DFT results

Q: What does r2SCAN give for BePH (C2/m)?
A: The r2SCAN gap without the coupling is 1.85 eV.